Compound; Symmetry; Method; Electronic permittivity by independent particles
CaCuO2; Cmcm; r2SCAN+U+rVV10 with independent particles and r2SCAN+U+rVV10's gap; 5.35